{"formula": "K2ZrO3", "sg": "C2/m", "xc": "r²SCAN", "unit-cell volume [Å³]": 370.8, "number of atoms in the cell": 24}
{"formula": "Sr2CuGa3", "sg": "P-6m2", "xc": "SevenNet-0 (machine-learned potential)", "volume of the conventional unit cell (Z = 1) [Å³]": 152.6}
{"formula": "wurtzite BeO", "sg": "P6_3mc", "xc": "GGA-PBEsol", "volume of the conventional unit cell (4 atoms) [Å³]": 27.52, "volume per atom [Å³]": 6.880}
{"formula": "NbNi2Be3", "sg": "R3m", "xc": "r²SCAN", "conventional cell volume (hexagonal axes, Z = 3) [Å³]": 185.2}
{"formula": "alpha-GeSe", "sg": "Pnma", "xc": "optB88-vdW", "volume of the unit cell (Z = 4) [Å³]": 200.0}
{"formula": "ordered Cd2Sn0.5Si0.5O4", "sg": "F-43m", "xc": "MACE-MPA-0 (machine-learned potential)", "unit cell volume [Å³]": 743.9, "number of atoms in the cell": 56}
{"formula": "Hf4Ga3Al", "sg": "Pmm2", "xc": "MS-B86bl", "volume of the conventional unit cell [Å³]": 149.1, "number of formula units Z": 1}
{"formula": "BaSr3Sb2O", "sg": "I4mm", "xc": "rSCAN", "conventional cell volume [Å³]": 450.4, "number of atoms in the cell": 14, "volume per atom [Å³]": 32.17}